First-principles data

r2SCAN+rVV10 gives TlLu(SO4)2 (R-3) a density of 5.53 g/cm³, an energy above competing phases of 10 meV/atom and a cohesive energy of 5.07 eV/atom.
r2SCAN predicts that Co2FeTiS4 (Cm) has a density of 3.71 g/cm³ and a cohesive energy of 4.57 eV/atom.
r2SCAN+U gives Li3Ni2O5 (C2) a density of 4.46 g/cm³ and an energy above competing phases of 28 meV/atom.
r2SCAN+rVV10 predicts that RbNi2P2 (I4/mmm) has a density of 4.58 g/cm³, an energy above competing phases of -17 meV/atom, a cohesive energy of 4.10 eV/atom and a states at Fermi level of 0.45 per eV per atom.
r2SCAN+U+rVV10 gives CrVO3(OH) (Pm) a density of 4.55 g/cm³.
r2SCAN gives NiFe2VO6 (C2) a density of 5.36 g/cm³, an energy above competing phases of 59 meV/atom and a cohesive energy of 5.41 eV/atom.
r2SCAN+rVV10 gives K2AgVS4 (Fddd) a density of 2.99 g/cm³, an energy above competing phases of -23 meV/atom and a cohesive energy of 3.89 eV/atom.
PBEsol predicts that K3TiPt2 (P-3m1) has a density of 4.05 g/cm³ and a states at Fermi level of 0.76 per eV per atom.
r2SCAN gives K2BaO2 (I-42d) a density of 3.37 g/cm³ and a cohesive energy of 3.62 eV/atom.
r2SCAN predicts that Rb2MnSe2 (Ibam) has a density of 3.86 g/cm³, an energy above competing phases of -39 meV/atom and a cohesive energy of 3.24 eV/atom.
r2SCAN+rVV10 gives NdTmS3 (P21/m) a density of 6.06 g/cm³ and an energy above competing phases of -3 meV/atom.
r2SCAN gives CaZn2SiH2 (P-3m1) a density of 3.74 g/cm³, an energy above competing phases of 85 meV/atom, a cohesive energy of 2.67 eV/atom and a states at Fermi level of 0.09 per eV per atom.
r2SCAN predicts that YInF6 (R-3) has a density of 3.62 g/cm³, an energy above competing phases of 53 meV/atom and a cohesive energy of 5.07 eV/atom.
r2SCAN predicts that Mg2CrPt3 (P4/mmm) has a density of 12.52 g/cm³, a cohesive energy of 4.71 eV/atom and a states at Fermi level of 0.55 per eV per atom.
r2SCAN gives Fe3RhB2 (Fmm2) a density of 8.25 g/cm³, an energy above competing phases of 55 meV/atom, a cohesive energy of 5.53 eV/atom and a states at Fermi level of 0.51 per eV per atom.
r2SCAN predicts that CsSrCd4 (Imm2) has a density of 5.69 g/cm³, a cohesive energy of 1.26 eV/atom and a states at Fermi level of 0.85 per eV per atom.
r2SCAN gives SrZnGeO4 (I-4) a density of 4.78 g/cm³, an energy above competing phases of 56 meV/atom and a cohesive energy of 4.87 eV/atom.
r2SCAN predicts that MgCuSi (Pnma) has a density of 4.24 g/cm³, a cohesive energy of 3.57 eV/atom and a states at Fermi level of 0.306 per eV per atom.
r2SCAN gives K2MnAs (P4/nmm) a density of 2.21 g/cm³, an energy above competing phases of 45 meV/atom, a cohesive energy of 2.42 eV/atom and a states at Fermi level of 0.38 per eV per atom.
r2SCAN predicts that I-Cu2WS4 (I-42m) has a density of 4.68 g/cm³, an energy above competing phases of 2 meV/atom and a cohesive energy of 4.49 eV/atom.
r2SCAN gives LiSrCaAu (F-43m) a density of 4.98 g/cm³, a cohesive energy of 2.59 eV/atom and a states at Fermi level of 0.85 per eV per atom.
r2SCAN gives Sr2InRuO6 (P21/c) a density of 6.21 g/cm³, an energy above competing phases of -19 meV/atom and a cohesive energy of 5.15 eV/atom.
r2SCAN+U gives LiPdVO4 (Imma) a density of 4.27 g/cm³ and an energy above competing phases of 89 meV/atom.
rev-vdW-DF2 predicts that IrSeI (Pnma) has a density of 9.29 g/cm³ and an energy above competing phases of 170 meV/atom.
r2SCAN+rVV10 gives RbSnAs (P63mc) a density of 4.64 g/cm³, an energy above competing phases of 29 meV/atom and a cohesive energy of 2.91 eV/atom.
r2SCAN predicts that Fe2Co4BeAs (P4/mmm) has a density of 8.25 g/cm³, an energy above competing phases of 47 meV/atom, a cohesive energy of 4.52 eV/atom and a states at Fermi level of 0.18 per eV per atom.
r2SCAN gives LaRe3B2 (P6/mmm) a density of 13.88 g/cm³, an energy above competing phases of 226 meV/atom, a cohesive energy of 6.56 eV/atom and a states at Fermi level of 0.78 per eV per atom.
r2SCAN predicts that NaAu2In (Fm-3m) has a density of 11.36 g/cm³, an energy above competing phases of 68 meV/atom, a cohesive energy of 2.88 eV/atom and a states at Fermi level of 0.29 per eV per atom.
r2SCAN+rVV10 predicts that NaAlTe2 (R-3m) has a density of 4.74 g/cm³ and a cohesive energy of 3.21 eV/atom.
r2SCAN gives KCu2TaSe4 (Ama2) a density of 5.24 g/cm³, an energy above competing phases of -1 meV/atom and a cohesive energy of 4.20 eV/atom.
r2SCAN predicts that AgCu3Cl4 (C2/m) has a density of 4.11 g/cm³ and a cohesive energy of 3.01 eV/atom.
r2SCAN predicts that NaRh2B2 (Fddd) (NSP calculation) has a density of 5.97 g/cm³, a cohesive energy of 5.20 eV/atom and a states at Fermi level of 0.238 per eV per atom.